* hexagonal La3Mg3Pd2In intermetallic (P-62m): r²SCAN field gradient Vzz (La) -10.2 ×10²¹ V/m², field gradient's asymmetry (La) 0.49, quadrupole coupling size (La) 50.8 MHz, highest NQR line (La) 10.6 MHz, field gradient Vzz (Mg) -0.16 ×10²¹ V/m², field gradient's asymmetry (Mg) 0.69
* tetragonal nickel arsenide Ni4As (I4/m): r²SCAN field gradient Vzz (Ni) 3.57 ×10²¹ V/m², field gradient's asymmetry (Ni) 0.71, quadrupole coupling size (Ni) 14.0 MHz, highest NQR line (Ni) 7.55 MHz, field gradient Vzz (As) 3.76 ×10²¹ V/m², field gradient's asymmetry (As) 0.00